Simulation summary

At the r2SCAN+rVV10 level, SnMoN (Pmc21) shows a cell volume V (78 atoms) of 1204 Å³.
According to PET-OMat-S+D3(BJ) (machine-learned potential), NaAlSi (P63/mmc) has a cell volume V (6 atoms) of 134.8 Å³.
At the rVV10 level, Ti5Se6Te4 (P-3m1, trigonal) shows a cell volume V of 371.4 Å³ and a number of formula units Z of 1.
At the DFT-r2SCAN level, orthorhombic SnTi3 shows a cell volume V of 284.9 Å³ and a number of formula units Z of 4.
At the DFT-r2SCAN level, CoMgGe2O6 (C2/c, monoclinic) shows a cell volume V of 437.2 Å³, a number of formula units Z of 4 and a volume per atom of 10.93 Å³.
At the DFT-PBEsol level, ScCu2GaO4 (scandium copper gallium oxide) (P312, trigonal) shows a cell volume V of 283.0 Å³ and a number of atoms in the cell of 24.
At the DFT-PBEsol level, Ta5SbAs3 (Cm) shows a cell volume V (18 atoms) of 333.7 Å³ and a volume per atom of 18.54 Å³.
At the DFT-r2SCAN level, MnFe7 (I4/mmm) shows a cell volume V (Z = 2) of 195.0 Å³.
According to PET-OMAD-S (machine-learned potential), Cd3Zn2Te5 (cadmium zinc telluride) (I-4m2, tetragonal) has a cell volume V (20 atoms) of 633.2 Å³.
At the DFT-r2SCAN level, HfSiC2 (P-4m2, tetragonal) shows a cell volume V (Z = 1) of 52.19 Å³ and a volume per atom of 13.05 Å³.
At the r2SCAN+rVV10 level, HgNpS2 (P-3m1) shows a cell volume V of 113.1 Å³ and a number of formula units Z of 1.
According to DFT-PBEsol, the Ru-Fe-Al compound Ru4FeAl3 (P4/mmm, tetragonal) has a cell volume V (8 atoms) of 103.6 Å³.
At the HSE03 level, the Y-W compound Y2W (I4/mmm, tetragonal) shows a cell volume V (Z = 2) of 159.3 Å³ and a volume per atom of 26.55 Å³.
According to DFT-PBEsol, Mg2SeTe (R-3m, rhombohedral) has a cell volume V (hexagonal axes) of 275.0 Å³ and a number of formula units Z of 3.
According to AM05, Heusler InMnNi2 has a cell volume V of 211.2 Å³ and a number of formula units Z of 4.
According to r2SCAN+rVV10, NaHO (Cmc21, orthorhombic) has a cell volume V of 116.0 Å³ and a number of formula units Z of 4.